We ran r2SCAN with HSE06 band edges on Pr_Sr in O₃Sr₂Zn (space group Pnma) (4c position, (x, y, z) = (0.09, 0.25, 0.22), growth chemical potentials minimizing the defect's E_form) and found that its defect formation energy at the valence band maximum (q = +1) is -2.70 eV and its defect formation energy at the valence band maximum (q = 0) is 1.57 eV.